- tetragonal LiMg₃IrPtGa₂ (No. 115): r²SCAN+rVV10 cell volume V 120.9 Å³, number of formula units Z 1
- tetragonal Mg₂Zr₂Ti (No. 139): r2SCAN cell volume V 217.1 Å³, number of formula units Z 2
- monoclinic TiMnAu₆ (No. 12): PET-OMat-S (machine-learned potential) cell volume V 275.8 Å³, number of formula units Z 2, volume per atom 17.24 Å³
- C20H14N2S6 (P21/c): HSE06+D3(BJ) cell volume V 974.2 Å³, number of atoms in the cell 84
- tetragonal PdAu₆ (No. 123): SevenNet-l3i5 (machine-learned potential) cell volume V 134.4 Å³, number of formula units Z 1
- cubic Ti₂MoHg (No. 225): r2SCAN cell volume V 268.8 Å³, number of atoms in the cell 16, volume per atom 16.80 Å³
- cubic BaF2 (Fm-3m): PBEsol cell volume V 234.2 Å³, number of atoms in the cell 12, volume per atom 19.52 Å³
- monoclinic Cs₃AlAs₂ (No. 14): r²SCAN+rVV10 cell volume V (48 atoms) 1901 Å³, volume per atom 39.60 Å³